Simulation summary

1. RbH3As4O12 (P1): r2SCAN meta-GGA volume of the conventional unit cell (20 atoms) 253.0 Å³
2. hexagonal ScAgZn4 (P6_3mc): HSE06 hybrid DFT volume of the conventional unit cell (12 atoms) 196.5 Å³
3. tetragonal TaNbO5 (I4mm): PET-OMat-S (machine-learned potential) volume of the conventional unit cell 272.9 Å³, number of atoms in the cell 14, volume per atom 19.49 Å³
4. tetragonal Ce2SeS (P4/mmm): r2SCAN+rVV10 volume of the conventional unit cell 102.5 Å³, number of atoms in the cell 4
5. monoclinic SiSeS (P2_1/c): HSE06+D3 volume of the conventional unit cell 286.2 Å³, number of formula units Z 4
6. tetragonal Th2Au (I4/mcm): MACE-MPA-0 (machine-learned potential) volume of the conventional unit cell (Z = 4) 337.5 Å³
7. Cs2K2ZnBiSb (R3m): HSE06 hybrid DFT volume of the conventional unit cell (hexagonal axes, 21 atoms) 1040 Å³, volume per atom 49.51 Å³
8. monoclinic Cu2MoO4 (C2/c): r2SCAN+rVV10 volume of the conventional unit cell 339.1 Å³, number of formula units Z 4, volume per atom 12.11 Å³
9. orthorhombic MgZn2O3 (Imm2): SevenNet-l3i5 (machine-learned potential) volume of the conventional unit cell (Z = 2) 148.2 Å³, volume per atom 12.35 Å³
10. Mn2CoNi (P4/mmm): DFT (PBEsol) volume of the conventional unit cell (4 atoms) 46.09 Å³
11. RbBiS2 (R3m): DFT (PBEsol) volume of the conventional unit cell (hexagonal axes, Z = 3) 337.5 Å³, volume per atom 28.13 Å³
12. tetragonal CoIn2 (I4/mcm): HSE06 hybrid DFT (remark: doubtful) volume of the conventional unit cell 228.0 Å³, number of atoms in the cell 12, volume per atom 19.00 Å³